r2SCAN with HSE06 band edges predicts that Sn at the In position in La3InO6 [Cmc21] has a unpaired electrons (charge +1) of 0.00, a unpaired electrons (charge 0) of 1 and a unpaired electrons (charge -1) of 0.00. r2SCAN shifted to the HSE06 gap gives Li4(OH)3Br [P21/m] an onset of direct absorption at 1 per μm of 6.23 eV, a calculated onset above band gap of 0.03 eV, an onset of direct absorption at 10 per μm of 6.97 eV, a direct absorption at 589 nm of 0.00 per μm and an efficiency of an ideal solar cell 0.5 μm thick by direct absorption of 0.0 %. r2SCAN meta-GGA gives K2MgHF3 [Immm] an electron density of states mass of 0.83 m_e, an effective density of conduction states at 300 K of 1.9e+19 per cm³, a distance to the next conduction band of 1.75 eV, a hole mass of 2.3 m_e, a hole density of states mass of 4.7 m_e and an effective density of valence states at 300 K of 2.5e+20 per cm³. r2SCAN+rVV10 predicts that RaAgBr3 [C2/m] has an electrons per atom (filled shells, Ag 4d) of 9.9, a band centre from the valence band top (filled shells, Ag 4d) of -2.03 eV, an electrons per atom (filled shells, Br 4p) of 5.7 and a band centre from the valence band top (filled shells, Br 4p) of -1.98 eV. LDA (VWN) gives phi-AgIn2 [I4/mcm] a density of states within about 0.2 eV of the Fermi level of 0.405 states/eV per atom. r2SCAN+rVV10 gives the (110) surface of rock-salt CsH [Fm-3m] (ending in CsH over CsH) a filled surface states above valence top of 0.31 eV and a tensile surface stress averaged over directions of 0.1 N/m. r2SCAN meta-GGA gives the In 3d core level of antiperovskite Sc3InN [Pm-3m] (reference: indium, in space group 139) a binding energy from the Fermi level of 443.51 eV, a binding energy shift of -0.39 eV, an initial state part of the shift of -0.38 eV and a screening part of the shift of -0.01 eV. r2SCAN+U predicts that Li3MnO4 (lithium hypomanganate) [Pmn21] (at T = 300 K) has a frequency below which heat is carried (50%) of 88 cm-1 and a frequency below which heat is carried (90%) of 228 cm-1. r2SCAN+rVV10 with HSE06 band edges gives antisite Mg on the Ag sublattice in AgMg2AlSe4 [I-42m] a transition level above valence band (+1/0) of 2.86 eV and a transition level below conduction band (+1/0) of 0.05 eV. r2SCAN meta-GGA gives Y2MnIr4Ge3 [P-4m2] a mean Bader basin volume (Y) of 15.0 Å³, a mean Bader basin volume (Mn) of 11.8 Å³, a mean Bader basin volume (Ir) of 22.8 Å³ and a mean Bader basin volume (Ge) of 14.6 Å³. HSE06 + SOC predicts that holes in Cs2Al2Si3O10 [Fdd2] has a highest power factor over relaxation time (300 K) of 7.1 ×10¹⁰ W/(m K² s), a highest power factor over relaxation time (600 K) of 7.6 ×10¹⁰ W/(m K² s) and a highest power factor over relaxation time (900 K) of 7.3 ×10¹⁰ W/(m K² s). DFT-LDA predicts that MgHg2Zn2Se5 [I-4m2] (remark: doubtful: the gap is so narrow that the bands may be crossed or inverted) has a calculated band gap of 0.14 eV. r2SCAN meta-GGA predicts that Ac2MnO2Se2 [P-4m2] has a formation energy of -2.69 eV per atom. r2SCAN with HSE06 band edges gives Si at the B position in BaZr(BO3)2 (barium zirconium borate) [R-3] a transition level above valence band (+1/0) of 3.60 eV, a transition level below conduction band (+1/0) of 2.46 eV, a transition level above valence band (0/-1) of 4.04 eV and a transition level below conduction band (0/-1) of 2.01 eV. r2SCAN+U+rVV10 predicts that RaMnCl5 [Cc] has an electron density of states mass of 9.3 m_e, an effective density of conduction states at 300 K of 7.1e+20 per cm³, a distance to the next conduction band of its spin of 0.00 eV, a hole mass of 3.9 m_e, a hole density of states mass of 9.3 m_e and an effective density of valence states at 300 K of 7.1e+20 per cm³. PET-MAD-S 1.6 (machine-learned potential) gives AgLaO2 [P63/mmc] a volume of 16.1 Å³ per atom. HSE06+D3(BJ) gives C6N6Te3 [P21/m] (on the lattice of C6N6Se3) (remark: doubtful: the k-points may have missed a band edge, or a crossing of bands) a calculated band gap of 0.68 eV. r2SCAN+rVV10 predicts that the X2-yttrium oxyorthosilicate(20-1) surface [C2/c] has a surface ionization energy of 6.61 eV. MACE-MPA-0 (machine-learned potential) gives ThNpO2Se2 [Imma] a formation energy of -2.59 eV per atom. r2SCAN+rVV10 gives Tl2TiO5 [Pnma] a Fröhlich coupling α of the electrons of 0.93, a binding of the electrons' large polaron of 59.8 meV, a mass of the electrons' large polaron of 0.302 mₑ, a static permittivity behind the polarons of 30.8 and a mean energy of the longitudinal polar phonons of 63 meV. HSE06 hybrid DFT gives Zr6WPt [I4/mmm] (-2.4% uniaxial strain along [110]) a lowest optical phonon at the zone centre (negative if imaginary) of 104.0 cm⁻¹. r2SCAN+rVV10 gives P-43n Ag3PO4(100) on P63mc InN(11-20) a work of separation of 1.61 J/m², a shortest distance across of 2.17 Å and an interface dipole of 0.306 eV. r2SCAN meta-GGA predicts that TiCr [P21/m] has an electrons per atom (filled shells, Ti 3d) of 2.9, a band centre from the Fermi level (filled shells, Ti 3d) of -1.61 eV, an electrons per atom (filled shells, Cr 3d) of 5.1 and a band centre from the Fermi level (filled shells, Cr 3d) of -1.95 eV. r2SCAN, against HSE06's band edges gives W on Si's site in Zn2SiO4 [Pbca] a defect's donor level, below the conduction-band bottom of 0.80 eV and a defect's deepest level, from the nearer band edge of 1.39 eV. HSE06 hybrid DFT gives K2TaNbO6 [P4/mmm] a calculated least direct gap of 3.36 eV, a calculated band gap with spin-orbit coupling of 2.91 eV, a density of 5.89 g/cm³ and an energy above competing phases of 7 meV/atom. As measured, KTa0.5Nb0.5O3 (alloy) has a band gap of 3.6 eV. r2SCAN+rVV10 predicts that InAlSe3 [P61] has an electrons per atom (filled shells, In 5s) of 1.0, a band centre from the valence band top (filled shells, In 5s) of -5.42 eV, an electrons per atom (filled shells, In 5p) of 1.5, an electrons per atom (filled shells, Al 3p) of 1.7, an electrons per atom (filled shells, Se 4p) of 4.6 and a band centre from the valence band top (filled shells, Se 4p) of -2.04 eV. r2SCAN meta-GGA gives Y3CuO [Cmcm] a mean Bader basin volume (Y) of 18.5 Å³, a mean Bader basin volume (Cu) of 31.3 Å³ and a mean Bader basin volume (O) of 14.0 Å³. r2SCAN+rVV10 gives MAX-phase Ti2GaN(10-11) grown on cubic BAs(110) (remark: this method failed a lab check: work of separation) a work of separation of 2.06 J/m². r2SCAN meta-GGA gives Fe2AlSi [P21] a calculated band gap of 0.00 eV. r2SCAN+rVV10 predicts that Cs6Br2Cl3F [C2/m] has a distance to the next valence band of 0.00 eV. r2SCAN meta-GGA gives La3Pt3Ga8 [C2/m] a resistivity times mean free path along worst axis of 46.4 ×10⁻¹⁶ Ω m². r2SCAN + SOC gives Cs2PtO2 [I4/mmm] an orbital moments (spins along c, Pt) of 0.081 μB and an orbital moments (spins along b, O) of 0.017 μB.